DFT results

V2O5 (Pnma), S on O's site, site 4c at 0.29 0.25 0.88
functional: r2SCAN+rVV10 with HSE06 band edges
remark: further charges may be stable
300 K emission peak width (FWHM) for capture of a CBM electron by the +1 charge state: 0.62 eV

PbAs2O6 (P-31m), F on O's site
functional: r2SCAN with HSE06 band edges
spectral width of the emission at T = 300 K (h⁺ capture, initial q = -1): 0.75 eV